Within r2SCAN, trigonal LiMg$_{4}$Cd$_{4}$ (space group No. 164) is found to have a cell volume V (9 atoms) of 185.4 Å³ and a volume per atom of 20.60 Å³.
monoclinic LaYBi$_{2}$ (space group No. 12) was studied in r2SCAN+SOC, where its volume of the unit cell equals 272.0 Å³ and its number of formula units Z equals 2.